| Formula | Space group | Theory | Result | observed |
|---|---|---|---|---|
| Y3Ni3Ga | Cmcm | r2SCAN | distance to the convex hull 10 meV per atom; cohesive energy (E_coh) 4.66 eV per atom; DOS at EF 0.72 per eV per atom; unenhanced Sommerfeld coefficient γ 11.83 mJ/(mol K²); theoretical density 6.43 g/cm³ | - |
| Ni2RhCuN | P4/mmm | r2SCAN | distance to the convex hull 75 meV per atom; cohesive energy (E_coh) 4.62 eV per atom; DOS at EF 0.84 per eV per atom; unenhanced Sommerfeld coefficient γ 9.90 mJ/(mol K²); theoretical density 9.02 g/cm³ | - |
| magnesium metavanadate (MgV2O6) | C2/m | r2SCAN | S_vib(50 K) 9.0 J/(mol K); S_vib(100 K) 37.8 J/(mol K); S_vib(200 K) 104.4 J/(mol K); S_vib(298 K) 162.0 J/(mol K); S_vib(600 K) 290.7 J/(mol K); S_vib(1000 K) 397.8 J/(mol K) | standard entropy 160.7 J/(mol K) (298 K) |
| BaCa2EuSb2O | I4mm | r2SCAN+rVV10 | distance to the convex hull 7 meV per atom; cohesive energy (E_coh) 4.40 eV per atom; DOS at EF 0.06 per eV per atom; unenhanced Sommerfeld coefficient γ 1.05 mJ/(mol K²); theoretical density 5.24 g/cm³; ΔEf with SOC -1.901 eV per atom | - |
| Ca2Cu4GeSb3 | P-4m2 | r2SCAN | distance to the convex hull 40 meV per atom; cohesive energy (E_coh) 3.56 eV per atom; DOS at EF 0.29 per eV per atom; unenhanced Sommerfeld coefficient γ 6.9 mJ/(mol K²); theoretical density 6.31 g/cm³; ΔEf with SOC -0.434 eV per atom | - |
| ordered SiTe0.5Se1.5 | Cm | r2SCAN+rVV10 | S_vib(50 K) 21.6 J/(mol K); S_vib(100 K) 46.5 J/(mol K); S_vib(200 K) 82.2 J/(mol K); S_vib(298 K) 107.7 J/(mol K); S_vib(600 K) 156.9 J/(mol K); S_vib(1000 K) 194.4 J/(mol K) | - |
| LaMg2Ni9 | R-3m | PBEsol, quasi-harmonic to first order, at constant pressure, with the electrons' part, if any | PBEsol specific heat at constant pressure at 300 K 292 J/(mol K) | - |
| NiCuAs2 | P-3m1 | r2SCAN | distance to the convex hull 56 meV per atom; cohesive energy (E_coh) 3.73 eV per atom; DOS at EF 0.34 per eV per atom; unenhanced Sommerfeld coefficient γ 3.20 mJ/(mol K²); theoretical density 7.51 g/cm³ | - |